Computed values

- NbZr2S3Te3 (Cm): LDA volume of the unit cell (Z = 2) 419.6 Å³
- galena (lead sulfide): r²SCAN+rVV10 unit cell volume (8 atoms) 210.2 Å³
- Pt3PdHf2 (P4mm): r2SCAN unit cell volume 102.5 Å³, number of atoms in the cell 6
- β-YAl3 (R-3m): PBEsol unit cell volume (hexagonal axes) 683.3 Å³, number of atoms in the cell 36
- Cu6PtIrRh4 (Cm): SOGGA conventional cell volume (24 atoms) 303.0 Å³
- HfAl2O5 (Cmcm): HSE06 volume of the unit cell (Z = 4) 353.6 Å³
- Cu23MnO24 (P-1): r²SCAN+U cell volume V 517.4 Å³, number of formula units Z 1
- Rh5W (P-62m): LDA unit cell volume (Z = 1) 81.30 Å³
- ScSn (Cmcm): r2SCAN conventional cell volume (8 atoms) 189.9 Å³
- Mg4Si (R-3m): r2SCAN unit-cell volume (hexagonal axes) 672.0 Å³, number of atoms in the cell 30
- PtAu (P-6m2): PET-OMAD-S (machine-learned potential) unit cell volume 39.03 Å³, number of formula units Z 1
- Cd5HgS3TeSe2 (Pm): Stillinger-Weber (force field) cell volume 326.1 Å³, number of atoms in the cell 12, volume per atom 27.18 Å³
- GaIn2 (I4/mcm): r2SCAN volume of the conventional unit cell (12 atoms) 285.6 Å³
- Sr3Br5Cl (P4/nmm): r²SCAN+rVV10 unit cell volume 580.5 Å³, number of formula units Z 2
- Ba2ZrSnO6 (Fm-3m): LDA volume of the conventional unit cell 554.6 Å³, number of formula units Z 4
- Sr3BiBr3 (Pm-3m): PET-OMAD-S+D3(BJ) (machine-learned potential) volume of the conventional unit cell 250.9 Å³, number of formula units Z 1